DFT results

We ran r2SCAN meta-GGA on Sc₂TiCu (space group #123) and found that its density of states at the Fermi level is 1.01 per eV per atom.
When CaPd2PtB (space group P4/mmm) is calculated with r2SCAN meta-GGA, the density of states at the Fermi level is 0.56 per eV per atom.
We ran r2SCAN meta-GGA on LaMgAg4Zn2 (space group R-3m) and found that its density of states at the Fermi level is 0.56 per eV per atom.
We ran r2SCAN meta-GGA on Sr2Pt3CuSb4 (space group P-4m2) and found that its density of states at the Fermi level is 0.36 per eV per atom.
We ran r2SCAN meta-GGA on ZrTiFe4 (space group P-3m1) and found that its density of states at the Fermi level is 0.54 per eV per atom.
We ran r2SCAN meta-GGA on RbCo₂As₂ (space group #139) and found that its density of states at the Fermi level is 0.36 per eV per atom.
We ran r2SCAN meta-GGA on Ba₃AuGa (space group #69) and found that its density of states at the Fermi level is 0.84 per eV per atom.
We ran r²SCAN+rVV10 on Ba₃SiO (space group #221) and found that its density of states at the Fermi level is 0.024 per eV per atom.
When YNi2Cu3 (space group P6/mmm) is calculated with r2SCAN meta-GGA, the density of states at the Fermi level is 0.35 per eV per atom.
When La₂Pd₉Ga (space group #65) is calculated with r2SCAN meta-GGA, the density of states at the Fermi level is 0.42 per eV per atom.
When Ca3Rh4Ge4 (space group Immm) is calculated with r2SCAN meta-GGA, the density of states at the Fermi level is 0.41 per eV per atom.
We ran r2SCAN meta-GGA on TiWMoMn (space group #216) and found that its density of states at the Fermi level is 0.53 per eV per atom.
We ran r2SCAN meta-GGA on Cr₃AlC₂ (space group #194) and found that its density of states at the Fermi level is 0.59 per eV per atom.
When Hf₆RuIn₂ (space group #189) is calculated with r2SCAN meta-GGA, the density of states at the Fermi level is 1.00 per eV per atom.
We ran r2SCAN meta-GGA on Rb₃Zn₂F₉ (space group #167) and found that its density of states at the Fermi level is 0.70 per eV per atom.
When YMg₂Ga (space group #123) is calculated with r2SCAN meta-GGA, the density of states at the Fermi level is 0.44 per eV per atom.
We ran r2SCAN meta-GGA on ScFeGa (space group #74) and found that its density of states at the Fermi level is 0.61 per eV per atom.
When WRu₂Ir (space group #63) is calculated with r2SCAN meta-GGA, the density of states at the Fermi level is 0.65 per eV per atom.
When CaSn₄ (space group #63) is calculated with r2SCAN meta-GGA, the density of states at the Fermi level is 0.48 per eV per atom.
We ran r2SCAN meta-GGA on Ba₄AgTi₃O₁₂ (space group #229) and found that its density of states at the Fermi level is 0.17 per eV per atom.
We ran r2SCAN meta-GGA on ZrPdCuGa (space group #216) and found that its density of states at the Fermi level is 0.34 per eV per atom.
When Dy₃Fe₂Si₃ (space group #63) is calculated with r2SCAN meta-GGA, the density of states at the Fermi level is 0.60 per eV per atom.
When ZrCrAl (space group Imma) is calculated with r2SCAN meta-GGA, the density of states at the Fermi level is 0.58 per eV per atom.
When AuCu3-type USn₃ is calculated with r2SCAN meta-GGA, the density of states at the Fermi level is 0.75 per eV per atom.
We ran r2SCAN meta-GGA on Pd₆Cu₅Ga (space group #65) and found that its density of states at the Fermi level is 0.23 per eV per atom.
We ran r²SCAN+rVV10 on La₄PTe₃ (space group #65) and found that its density of states at the Fermi level is 0.48 per eV per atom.
When Sc₆Rh₅Pt (space group #65) is calculated with r2SCAN meta-GGA, the density of states at the Fermi level is 0.43 per eV per atom.
We ran r2SCAN meta-GGA on Ca₂LaPt₉ (space group #166) and found that its density of states at the Fermi level is 0.59 per eV per atom.
We ran r2SCAN meta-GGA on Ba2Mg4ZnIn3 (space group P-4m2) and found that its density of states at the Fermi level is 0.64 per eV per atom.
When RhBiSb (space group #14) is calculated with r2SCAN meta-GGA, the density of states at the Fermi level is 0.30 per eV per atom.
We ran r²SCAN+U+rVV10 on Ag₂MnBr₆ (space group #58) and found that its density of states at the Fermi level is 0.61 per eV per atom.
We ran r2SCAN meta-GGA on SrRuSi₃ (space group #107) and found that its density of states at the Fermi level is 0.41 per eV per atom.